Compound; Symmetry; Theory; Result
Au9Li; Pmmm; DFT-PBEsol; unit-cell volume (10 atoms) 166.8 Å³
La3AuGa2; P4/mmm; PET-MAD-S 1.6 (machine-learned potential); "volume of the unit cell (Z = 1) 160.1 Å³; volume per atom 26.68 Å³"
TiIr2Cu; I4/mmm; DFT (LDA); "unit cell volume (8 atoms) 107.4 Å³; volume per atom 13.42 Å³"
Rh2S3; R-3; DFT (r2SCAN); volume of the conventional unit cell (hexagonal axes, 30 atoms) 521.7 Å³
CoSbF6; P3; r2SCAN+U+rVV10; cell volume (Z = 4) 426.6 Å³
TaTiSn2Se8; C2/m; DFT-PBEsol; "volume of the unit cell 597.4 Å³; number of formula units Z 2"
BiScO3; P4mm; rev-vdW-DF2; unit cell volume (5 atoms) 72.48 Å³
Sc6In2CN; Fm-3m; DFT (r2SCAN); "cell volume V 728.0 Å³; number of formula units Z 4"
Mg2CdHgTe4; Pm; hybrid DFT (HSE06); "volume of the unit cell 280.8 Å³; number of formula units Z 1"
LiVOsGe; F-43m; DFT (r2SCAN); volume of the conventional unit cell (Z = 4) 209.0 Å³
GeS2; P41212; DFT-PBEsol; "volume of the unit cell (12 atoms) 276.5 Å³; volume per atom 23.05 Å³"
Zn2AlBiO6; R3; DFT (r2SCAN); volume of the unit cell (hexagonal axes, 30 atoms) 324.8 Å³
AuSnTe3; R3m; r2SCAN+rVV10; "unit cell volume (hexagonal axes) 416.6 Å³; number of formula units Z 3; volume per atom 27.77 Å³"
ordered Ga0.75Al0.25Sb; Cm; DFT-PBEsol; "cell volume V 459.9 Å³; number of atoms in the cell 16"
CaRhCuSi2; I-4m2; DFT (r2SCAN); unit cell volume (10 atoms) 163.4 Å³
Mg7Be15In2Te24; P1; DFT (r2SCAN); "unit cell volume 1283 Å³; number of atoms in the cell 48"
Cd2HgS2Se; P1; DFT-PBEsol; unit-cell volume (Z = 2) 271.5 Å³
FeCoPtNi; Pm; EAM (force field); cell volume V (12 atoms) 141.2 Å³
ZnScO; P-3; DFT (r2SCAN); "unit cell volume (72 atoms) 1003 Å³; volume per atom 13.93 Å³"
VCl3; R-3; SCAN; conventional cell volume (hexagonal axes, 24 atoms) 576.2 Å³
ordered Zr0.5Ti0.5O2; P-421m; DFT (LDA); unit cell volume (12 atoms) 134.9 Å³
Ca2Ti2SnO8; C2/m; r2SCAN+D3(BJ)-ATM; "unit cell volume (26 atoms) 332.5 Å³; volume per atom 12.79 Å³"
Mg4RhPd2Ag; R-3m; DFT (r2SCAN); unit cell volume (hexagonal axes, 24 atoms) 382.3 Å³
AlAg; Pmma; DFT-PBEsol; "unit cell volume 64.26 Å³; number of formula units Z 2"
Ta4BS5; C2/m; DFT (r2SCAN); "volume of the unit cell 351.2 Å³; number of formula units Z 2"
CuCo2Al3; P4/mmm; DFT (r2SCAN); "unit cell volume (Z = 1) 70.70 Å³; volume per atom 11.78 Å³"
Ta3TiCo12; Immm; DFT-PBEsol; "cell volume 373.0 Å³; number of formula units Z 2"
Ca2CdI6; C2/m; DFT (LDA); cell volume (Z = 2) 656.0 Å³
InGaTe2; Pm; PET-MAD-S 1.6+D3(BJ) (machine-learned potential); "unit cell volume 261.5 Å³; number of formula units Z 2"
triclinic CuWO4; P-1; r2SCAN+rVV10; cell volume V (Z = 2) 130.9 Å³
Li2PbO3; C2/c; DFT (r2SCAN); "cell volume V 256.3 Å³; number of formula units Z 4"
Rb3KS2; P-4m2; DFT (r2SCAN); "unit cell volume 227.4 Å³; number of formula units Z 1"